Compound, Symmetry, Case, Functional, Remark, Substitutional energy [eV]
stannite-type ZnCu2GeTe4, -, "Mg dopant on a Zn site, site fraction 1/4", HSE06, doubtful: it includes the strain energy of another functional's geometry, -0.79
Ta5NbRh2, P-4m2, "Ti substituting for Nb, 1 in 4", r2SCAN, -, -0.32
PtLaMg, P4/nmm, "Cd dopant on a Mg site, site fraction 1/8", PBEsol, -, -0.01
HfTaNb2S8, -, "N substituting for S (next to 2 Nb and 1 Ta) in a sheet, 1 in 24", r2SCAN, -, 0.45
AuSb4Te7, P-3m1, "Pb dopant on a Sb site (site 2 of 2), site fraction 1/12", vdW-DF2, "doubtful: the cells may differ in a second way, such as a distortion that only some of them made, so their differences needn't come from the stated change", -0.70
Cr3CN, Cmcm, "O substituting for N, 1 in 6", SOGGA, doubtful: it includes the strain energy of another functional's geometry, -0.53
ordered GeS0.2Se0.6Te0.2, R3m, "Ga dopant on a Ge site (next to 3 S), site fraction 1/20", BEEF-vdW, doubtful: it includes the strain energy of another functional's geometry, -0.12
Pd2B, Pnnm, "Au dopant on a Pd site, site fraction 1/16", OFR2, doubtful: it includes the strain energy of another functional's geometry, 0.97
Au2ScYGe2, P3m1, "Ni dopant on an Au site (7-fold site), site fraction 1/8", MACE-MPA-0 (machine-learned potential), -, -0.10
ordered Ta0.5Nb0.5As0.5P0.5, Pc, "vanadium dopant on a Ta site (site 1 of 2), site fraction 1/8", PET-OMAD-S (machine-learned potential), -, 0.31
CuPdCa2P2, P-6m2, "Pt dopant on a Pd site, site fraction 1/4", optB86b-vdW, doubtful: it includes the strain energy of another functional's geometry, -0.27
tantalum disilicide (TaSi2), P3212, "vanadium dopant on a Si site, site fraction 1/18", HSE06, -, 1.33
Nb2HfC2, C2/m, "Y dopant on a Hf site, site fraction 1/7", MACE-MPA-0 (machine-learned potential), -, 1.31
NbTa4VC6, P3m1, "Ti dopant on a vanadium site, site fraction 1/4", AM05, doubtful: it includes the strain energy of another functional's geometry, -1.14
Ba2PN3, P-1, "Sr dopant on a Ba site (11-fold site), site fraction 1/12", PET-OMAD-S (machine-learned potential), -, -0.28
CsPbBr3, Cmcm, "Cl substituting for Br (4-fold site), 1 in 18", r2SCAN-L, doubtful: it includes the strain energy of another functional's geometry, -0.26
PdAsS, P213, "Te substituting for S, 1 in 8", r2SCAN+SOC, doubtful: it includes the strain energy of another functional's geometry, 0.77
A15 niobium-germanium, Pm-3n, "Al dopant on a Nb site, site fraction 1/24", PBEsol, -, -0.15
trigonal Se, P3121, "Bi substituting for Se, 1 in 27", r2SCAN+D3(BJ), doubtful, 0.03
MoNbTaP3, Amm2, "Zr dopant on a Nb site, site fraction 1/5", PET-MAD-S 1.6 (machine-learned potential), -, -0.55
BeK4As2, R-3m, "Se dopant on an As site, site fraction 1/8", r2SCAN, -, -0.46
gamma-molybdenum monocarbide, P-6m2, "N dopant on a C site, site fraction 1/18", HSE06, -, -1.33
HgCu2SiS2Se2, Fmm2, "In dopant on a Si site, site fraction 1/4", HSE06, doubtful: it includes the strain energy of another functional's geometry, 0.99
ordered Mg0.125Zn0.875Se0.25Te0.75, Cm, "In dopant on a Zn site (site 6 of 7), site fraction 1/14", PET-OMAD-S (machine-learned potential), -, 0.61